Simulation summary

crystal  symmetry  theory  result
BaNiH4  Cmcm  r2SCAN meta-GGA  volume of the unit cell (Z = 4) 275.0 Å³; volume per atom 11.46 Å³
chalcopyrite ZnSiAs2  I-42d  PET-OMat-S (machine-learned potential)  unit cell volume (16 atoms) 356.0 Å³
SnLaSbO6  P-31m, No. 162  MACE-MPA-0 (machine-learned potential)  volume of the unit cell 267.9 Å³; number of formula units Z 2
Au2Ba5O8  I4/mmm, No. 139  r2SCAN meta-GGA  cell volume V (30 atoms) 525.9 Å³
NbTa5C2N  P1, No. 1  MACE-MPA-0 (machine-learned potential)  volume of the unit cell 124.8 Å³; number of formula units Z 1; volume per atom 13.87 Å³
Ga4Au4Mg3  Immm, No. 71  r2SCAN meta-GGA  unit-cell volume 402.6 Å³; number of formula units Z 2
SnCa2O4  I4/mmm, No. 139  r2SCAN meta-GGA  unit cell volume 192.8 Å³; number of formula units Z 2
ordered Sc0.5In0.25Al0.25N  Cm, No. 8  GGA-PBE  unit cell volume 178.4 Å³; number of atoms in the cell 16
Pt6NiCo  I4/mmm, No. 139  MACE-MPA-0 (machine-learned potential)  cell volume V 234.3 Å³; number of formula units Z 2; volume per atom 14.64 Å³
Si5C  Imm2  GGA-PBEsol  volume of the conventional unit cell (12 atoms) 194.3 Å³
TiPd2  Immm  r2SCAN meta-GGA  unit cell volume 91.08 Å³; number of formula units Z 2
ThRu2Si2  I4/mmm  GGA-PBEsol  cell volume V 169.1 Å³; number of formula units Z 2
ScInB2N4  P3m1, No. 156  HSE06 hybrid DFT  unit cell volume 81.42 Å³; number of formula units Z 1
Tl2S  P-3m1, No. 164  r2SCAN+rVV10  volume of the unit cell 90.00 Å³; number of atoms in the cell 3; volume per atom 30.00 Å³
CaSr2Br6  R-3, No. 148  r2SCAN+rVV10  unit cell volume (hexagonal axes, Z = 3) 946.6 Å³
B2 CsI  -  HSEsol  volume of the unit cell (Z = 1) 93.40 Å³
stannite InZn2CuSe4  -  GGA-PBE  unit cell volume (Z = 2) 391.5 Å³
Pb2Pd  I4/mcm, No. 140  MACE-MPA-0 (machine-learned potential)  conventional cell volume (Z = 4) 291.8 Å³; volume per atom 24.32 Å³
SrHgC2O6  P21/c, No. 14  r2SCAN meta-GGA  cell volume V (Z = 2) 283.0 Å³; volume per atom 14.15 Å³
InGaAsSb  P4/mmm  HSE06 hybrid DFT  conventional cell volume 93.97 Å³; number of formula units Z 1; volume per atom 23.49 Å³
PbGeBiAs  R3m, No. 160  rev-vdW-DF2  conventional cell volume (hexagonal axes) 347.6 Å³; number of formula units Z 3; volume per atom 28.96 Å³
KAlSnO4  P31c  GGA-PBEsol  volume of the unit cell 243.4 Å³; number of formula units Z 2; volume per atom 17.39 Å³
Pd3AsSe  C2/m  PET-OMAD-S (machine-learned potential)  volume of the unit cell (20 atoms) 350.4 Å³
ZrWTa2Se8  P3m1, No. 156  r2SCAN+rVV10  unit cell volume (12 atoms) 272.2 Å³
Ba4GeTe2  I-42d, No. 122  r2SCAN+rVV10  volume of the conventional unit cell (28 atoms) 1096 Å³
BaAu2  Pnma  GGA-PBE  unit cell volume 362.3 Å³; number of formula units Z 4
Tl2In2SnCl6  C2/m  r2SCAN+rVV10  unit cell volume 717.0 Å³; number of formula units Z 2
Al2Sn3N4  P3m1  r2SCAN+rVV10  conventional cell volume 130.9 Å³; number of formula units Z 1; volume per atom 14.54 Å³
ordered Sn0.5Si0.125Ge0.375  R3m, No. 160  r2SCAN meta-GGA  unit-cell volume (hexagonal axes) 683.2 Å³; number of atoms in the cell 24
PtTi2Ge2  P4/mbm, No. 127  r2SCAN+SOC  cell volume (Z = 2) 156.9 Å³
Ti6SiC2  P-6, No. 174  r2SCAN meta-GGA  volume of the unit cell 115.8 Å³; number of atoms in the cell 9; volume per atom 12.86 Å³
BiIn2  P-6m2, No. 187  GGA-PBE  cell volume 91.72 Å³; number of formula units Z 1; volume per atom 30.57 Å³